Simulation summary

compound  space group  method  unit cell volume (Z = 2) [Å³]
hafnium niobium iron carbide HfNbFeC  I4mm  r2SCAN meta-GGA  111.4